formula & symmetry & functional & result \\
\hline
CsTe$_4$TlY$_2$ & No. 166 & r2SCAN+rVV10 & volume of the unit cell (hexagonal axes, Z = 3) 874.6 Å³ \\
Bi$_2$K$_2$Rb$_2$Zn & No. 166 & PET-OMat-S (machine-learned potential) & volume of the unit cell (hexagonal axes, Z = 3) 1024 Å³ \\
O$_7$Sr$_4$W & No. 4 & HSE06 & volume of the unit cell (Z = 2) 373.9 Å³ \\
Hf$_2$N$_5$Ti$_2$V & No. 166 & PET-OMAD-S (machine-learned potential) & volume of the unit cell (hexagonal axes, Z = 3) 298.7 Å³ \\
antifluorite rubidium oxide & No. 225 & PBEsol & volume of the unit cell 300.9 Å³; number of atoms in the cell 12 \\
MgO$_4$Zn$_3$ & No. 31 & r2SCAN+rVV10 & volume of the unit cell 187.4 Å³; number of formula units Z 2 \\
AsFe$_2$Pt$_2$Sb$_3$Zr$_4$ & No. 5 & r2SCAN & volume of the unit cell (24 atoms) 472.4 Å³ \\
chalcopyrite BCuS$_2$ & - & PBEsol & volume of the unit cell 220.4 Å³; number of formula units Z 4; volume per atom 13.78 Å³ \\